Calculations on orthorhombic BaMgSn2 (space group Cmcm, No. 63) with DFT-r2SCAN yield a formation energy per atom of -0.6 eV/atom.
Calculations on orthorhombic SrNi3Zn5 (space group Cmcm, No. 63) (ISPIN = 1) with r²SCAN+rVV10 yield a formation energy per atom of -0.1 eV/atom.
With r²SCAN+rVV10, we obtain for Li4SrN2 (space group I41/amd) a formation energy per atom of -0.6 eV/atom.
With DFT-PBE, we obtain for tetragonal Rb2ZnO2 (space group I4/mmm, No. 139) a formation energy per atom of -1.3 eV/atom.
Calculations on PbZr3O8 (space group P1) with DFT-r2SCAN yield a formation energy per atom of -3.0 eV/atom.
With r²SCAN+rVV10, we obtain for BeTi3N4 (space group R3m) a formation energy per atom of -1.7 eV/atom.
Calculations on monoclinic Ag3FeOF4 (space group Pc, No. 7) with r²SCAN+U yield a formation energy per atom of -1.5 eV/atom.
With PET-OMAD-S (machine-learned potential), we obtain for cubic K3Ba (space group Fm-3m, No. 225) a formation energy per atom of 0.1 eV/atom.
With DFT-PBE, we obtain for cubic Rh2P (dirhodium phosphide) (space group Fm-3m, No. 225) a formation energy per atom of -0.8 eV/atom.
With DFT-PBE, we obtain for Ca3SiO (space group Pm-3m) a formation energy per atom of -1.5 eV/atom.
With DFT-r2SCAN, we obtain for orthorhombic ThCoC2 (space group Amm2, No. 38) a formation energy per atom of -0.3 eV/atom.
With DFT (LDA), we obtain for L12 LaSn3 (space group Pm-3m) a formation energy per atom of -0.7 eV/atom. In experiments on it, the formation enthalpy is -60.25 kcal/mol (AuCu3 type, 298 K, DTA).
Calculations on orthorhombic GdSAt (space group Pmmn, No. 59) with r²SCAN+rVV10 yield a formation energy per atom of -1.9 eV/atom.
Calculations on tetragonal KLiMgS2 (space group I-4m2, No. 119) with r²SCAN+rVV10 yield a formation energy per atom of -1.6 eV/atom.
With HSEsol, we obtain for BaSrS2 (space group R-3m) a formation energy per atom of -2.3 eV/atom.
With r²SCAN+rVV10, we obtain for orthorhombic RuPo2 (space group Pnnm, No. 58) a formation energy per atom of -0.1 eV/atom.
With DFT-r2SCAN, we obtain for KO3Cl phase II (space group R3m) a formation energy per atom of -0.8 eV/atom. When KO3Cl (monoclinic, P21/m) is measured, the formation enthalpy is -93.5 kcal/mol (298 K).
Calculations on Li2TeO3 (space group C2/c) with r²SCAN+rVV10 yield a formation energy per atom of -1.8 eV/atom.
Calculations on trigonal Hf2TiSi3 (space group P-3m1, No. 164) with PET-MAD-S 1.6 (machine-learned potential) yield a formation energy per atom of -0.6 eV/atom.
Calculations on NaHfZrN3 (space group C2/m) with DFT-r2SCAN yield a formation energy per atom of -1.6 eV/atom.
Calculations on cubic MgAgBi (space group F-43m, No. 216) with DFT (LDA) yield a formation energy per atom of -0.2 eV/atom.
Calculations on tetragonal LuMg2Ga2 (space group I4/mmm, No. 139) with DFT-r2SCAN yield a formation energy per atom of -0.4 eV/atom.
Calculations on monoclinic InGaAl2PN3 (space group Pm, No. 6) with DFT (LDA) (remark: doubtful: it includes the strain energy of another functional's geometry) yield a formation energy per atom of -0.7 eV/atom.
Calculations on rhombohedral SrAl6Si4 (space group R-3c, No. 167) with DFT-PBEsol yield a formation energy per atom of 0.0 eV/atom.
Calculations on tetragonal LiPdSi (space group P4/nmm, No. 129) with DFT-r2SCAN yield a formation energy per atom of -0.5 eV/atom.
With DFT-r2SCAN, we obtain for L10 iron palladium (space group P4/mmm, No. 123) a formation energy per atom of -0.1 eV/atom.
With DFT-r2SCAN, we obtain for hexagonal Mg3Cd (space group P6_3/mmc, No. 194) a formation energy per atom of -0.1 eV/atom. Experimentally, it has a formation enthalpy of -22.6 kJ/mol for Mg3Cd (DO19).
Calculations on hexagonal Cs2NaP (space group P6_3/mmc, No. 194) with r²SCAN+rVV10 yield a formation energy per atom of -0.4 eV/atom.
Calculations on hexagonal Zr2ReTc3 (space group P6_3/mmc, No. 194) with DFT-r2SCAN yield a formation energy per atom of -0.4 eV/atom.
With DFT-r2SCAN, we obtain for monoclinic In5Sn3 (space group P2_1/m, No. 11) a formation energy per atom of 0.0 eV/atom.
Calculations on monoclinic Na2Mo3S13 (space group Cm, No. 8) with DFT-r2SCAN yield a formation energy per atom of -0.6 eV/atom.
Calculations on triclinic Mn2WF7 (space group P-1, No. 2) with r²SCAN+U yield a formation energy per atom of -2.7 eV/atom.